DFT results

Cu4 La3 (Cmcm, no. 63) by r²SCAN → current spin polarization P (majority minus minority) 0.00 %, minimum directional plasma frequency 2.79 eV, ωp (maximum over directions) 2.94 eV, ρλ product 18.7 10⁻¹⁶ Ω m², ρλ along the best axis 17.9 10⁻¹⁶ Ω m², highest ρλ among the transport axes 19.2 10⁻¹⁶ Ω m²